DFT results

1. LaVBN (P4/nmm, tetragonal), using the LaNiBN cell parameters: PBEsol density of states N(E) averaged over approximately EF ± 0.2 eV 0.659 states/eV per atom
2. IrCuAl2 (P4/mmm, tetragonal), using the NiCuAl2 cell parameters: LDA density of states N(E) averaged over approximately EF ± 0.2 eV 0.233 states/eV per atom, avg. Fermi velocity vF 7.808 10⁵ m/s
3. AgCu2AuSn2 (I4mm), -1% biaxial strain in the (100) plane: optB88-vdW density of states N(E) averaged over approximately EF ± 0.2 eV 0.336 states/eV per atom
4. ordered Nb0.5Ta0.5Co3 (P-6m2, hexagonal): r2SCAN density of states N(E) averaged over approximately EF ± 0.2 eV 0.784 states/eV per atom